Calculated properties

| formula | symmetry | case | theory | remark | surface energy [J m⁻²] |
|---|---|---|---|---|---|
| LiGa₆Si | #166 | (123̄2) surface plane | r²SCAN+rVV10 | may be polar | 1.05 |